Simulation summary

Calculations on vacancy-ordered double perovskite Cs2ZrCl6 with r²SCAN+rVV10 yield an elastic constant (C11) of 23.4 GPa, an elastic constant (C12) of 11.6 GPa and an elastic constant (C44) of 10.3 GPa. With r²SCAN+rVV10, we obtain for Ag3SnTe3 (R-3) a formation energy of -0.11 eV per atom.